Calculated properties

WO2 (Fm-3m), at 5 GPa by DFT (PBEsol) => lowest q = 0 optical phonon frequency ν_opt (minus sign if imaginary) -144.3 cm⁻¹
Cd4Zn3S5Te2 (R3m), at 3 GPa by PET-MAD-S 1.6 (machine-learned potential) => lowest q = 0 optical phonon frequency ν_opt (minus sign if imaginary) 14.23 cm⁻¹